DFT results

tetragonal In₄AlAs₅ (space group No. 119) was studied in HSE, where its unit cell volume equals 545.4 Å³ and its number of formula units Z equals 2.